First-principles data

r2SCAN gives Hf6 In1 Mg1 (P4/mmm) an imaginary part of the dielectric constant due to interband transitions at 3 eV of 13 and an imaginary part of the dielectric constant due to interband transitions at 5 eV of 6.0.